Calculated properties

beta-cristobalite SiO2 (space group I-42d), under uniaxial strain of +3% in the [100] direction, other dimensions fixed | r²SCAN | theoretical E_gap: 6.37 eV [expt.: unstrained SiO2 (quartz, P3121): band gap = 9.0 eV (approximate)]
hexagonal Y2Co3Ga (space group P63/mmc) | r²SCAN | formation energy: -0.27 eV per atom
orthorhombic YCrB4 (space group Pbam) | r²SCAN | Drude plasma energy ħΩ_p: 0.73 eV | rms band velocity at the Fermi level: 2.34 ×10⁵ m/s | ρ·λ: 222 ×10⁻¹⁶ Ω m² | smallest principal plasma frequency: 0.63 eV | ħω_p (max): 0.78 eV | product of resistivity and electron mean free path along the most favourable axis: 192 ×10⁻¹⁶ Ω m²
orthorhombic SnClI (space group Pnma), uniaxial strain ε = -1% along [010] | rev-vdW-DF2 | average volume per atom: 31.1 A^3/atom
rhombohedral Sr2RhAl (space group R3m) | r²SCAN+rVV10 (remark: metallic, and in good metals electrons carry most of the heat) | charge-carrier thermal conductivity LσT at 300 K calculated with r²SCAN: 36 W/(m K) | B/G ratio: 3.16 | longitudinal wave velocity: 3.27 km/s | vt: 1.54 km/s | average sound velocity: 1.74 km/s | θD: 161 K | κph,min: 0.35 W/(m K)
orthorhombic Hf2TaCo2 (space group Immm) | r²SCAN | D(EF): 0.87 per eV per atom
CaLaCrTaO6 (space group Pc) | r²SCAN+U shifted to the HSE06 gap | n(0): 2.09 | high-frequency dielectric constant: 4.38 | refractive index at 589 nm: 2.16 | long-wavelength birefringence: 0.042 | optical anisotropy Δn (589 nm): 0.071 | Abbe no.: 19
tetragonal ScPdAu (space group I4mm) | r²SCAN | average volume per atom: 17.6 A^3/atom
orthorhombic TaPtSi (space group Pnma) | GGA-PBEsol | formation energy: -0.77 eV per atom
orthorhombic V2Mn3Al (space group Cmmm), under uniaxial strain of +1.6% in the [100] direction, other dimensions fixed | r²SCAN (remark: doubtful) | lowest zone-center optical phonon frequency (negative if imaginary): 122.8 cm-1
monoclinic AgGa4Sn (space group C2/m) | r²SCAN | product of resistivity and electron mean free path along the least favourable axis: 14.2 ×10⁻¹⁶ Ω m²
monoclinic Ca2YWO6 (space group P21/c) | r²SCAN+U shifted to the HSE06 gap | theoretical absorption edge offset above Eg: 0.60 eV | direct-transition absorption onset at α = 10 × 10⁴ cm⁻¹: 1.88 eV | direct-transition absorption coefficient α(589 nm): 1.3 per μm | theoretical maximum power conversion efficiency of a 0.5 μm thick solar cell from direct absorption: 9.0 %
triclinic Ni6Ir2Ga (space group P-1) | r²SCAN | magnetisation μ0M: 0.45 T | spin polarization P at the Fermi energy: -36 %
orthorhombic CoPt3 (space group Pmm2) | r²SCAN | N(EF) including spin-orbit coupling: 1.05 per eV per atom | cohesive energy including spin-orbit coupling: 5.04 eV per atom
rhombohedral RuNi4 (space group R-3m) | HISS (remark: doubtful: the cell isn't fully relaxed) | average volume per atom: 12.4 A^3/atom
monoclinic Sn2HfTe6 (space group C2/m) | optPBE-vdW | formation energy: -0.32 eV per atom
Y3Pt4Sn4 (space group Immm) | r²SCAN | optical dielectric constant (real part, 633 nm): 2.2 | ε2 at 633 nm: 14
hexagonal LuInGa (space group P-6m2) | PET-MAD-S 1.6 (machine-learned potential) | lowest zone-center optical phonon frequency (negative if imaginary): -61.23 cm-1
tetragonal V5Si3 | revPBE | formation energy: -0.57 eV per atom [expt.: formation enthalpy = -400 kJ/mol (298 K)]
orthorhombic CuTa2O6 (space group Immm) | r²SCAN+U | average volume per atom: 11.8 A^3/atom
pseudo-hollandite TlCr5Se8 | PBE0 | formation energy: -0.85 eV per atom
Heusler Ru2MnGe | r²SCAN | average linear thermal expansion coefficient at 300 K: 8.4 ppm/K | average linear thermal expansion coefficient between 300 and 1000 K: 9.0 ppm/K | mean linear CTE at 300 K (full QHA): 8.8 ppm/K | electronic contribution to the CTE: 0.1 ppm/K | mean Gruneisen coefficient γ(300 K): 2.01 | thermal pressure coefficient at 300 K: 5.9 MPa/K
samarium oxysulfide (0001)/tungsten diselenide (0001) interface, coincidence cell 2 | r²SCAN+rVV10 with HSE06 band edges (remark: 4f levels left out) | ΔEv (Sm2O2S relative to WSe2): -1.05 eV | ΔEc (Sm2O2S relative to WSe2): 1.47 eV
FrPbF5 (space group Imma) | r²SCAN | distance between the nearest lead and fluorine atoms: 2.03 angstrom | distance between the nearest francium and fluorine atoms: 3.08 angstrom
WCl6 (space group P-3m1) | r²SCAN+rVV10 shifted to the HSE06 gap | theoretical absorption edge offset above Eg: 0.31 eV | direct-transition absorption onset at α = 10 × 10⁴ cm⁻¹: 2.84 eV | direct-transition absorption coefficient α(589 nm): 0.00 per μm | theoretical maximum power conversion efficiency of a 0.5 μm thick solar cell from direct absorption: 8.2 %
3R-CaSi2 (space group R-3m), holes | r²SCAN + spin-orbit coupling (remark: The undoped crystal's own electrons and holes change the coefficient by 10 μV/K or more up to 10²⁰ per cm³ at 300 K, up to 10²¹ at 600 K and up to 10²¹ at 900 K, and the second set's often at heavier doping and lower temperature too. Those values, of which some even have their sign reversed, hang on the overlap, and on giving electrons and holes the same relaxation time. r2SCAN can close a real gap) | thermopower S with 1e+18 carriers/cm³ at 600 K: -53 μV K⁻¹ | thermopower S with 1e+19 carriers/cm³ at 600 K: -53 μV K⁻¹ | thermopower S with 1e+20 carriers/cm³ at 600 K: -51 μV K⁻¹ | thermopower S with 1e+21 carriers/cm³ at 600 K: 7 μV K⁻¹
Sr2RuO5 (space group Pnma) | r²SCAN | elastic shear modulus: 50 GPa | modulus of elasticity: 129 GPa
tetragonal ZrRuN (space group P4/nmm) | BLYP | average volume per atom: 13.6 A^3/atom
Cs3AcNb2O8 (space group P-3m1) | r²SCAN shifted to the HSE06 gap | refractive index at 589 nm (E ⊥ c): 1.80 | refractive index at 589 nm for light polarized along c: 1.84
orthorhombic RbY2CuS4 (space group Cmcm), electron carriers | HSE06 + spin-orbit coupling | peak τ-scaled power factor σS²/τ at 300 K: 5.1 ×10¹⁰ W/(m K² s) | peak τ-scaled power factor σS²/τ at 600 K: 15 ×10¹⁰ W/(m K² s) | peak τ-scaled power factor σS²/τ at 900 K: 24 ×10¹⁰ W/(m K² s)
orthorhombic CdSnSbP (space group I212121) | r²SCAN+rVV10 (remark: without LO-TO splitting) | maximum zone-center phonon frequency (no LO-TO splitting): 309 cm-1
hexagonal ScIrAs (space group P-62m) | r²SCAN | avg. Im ε_inter for λ from 800 to 2500 nm: 24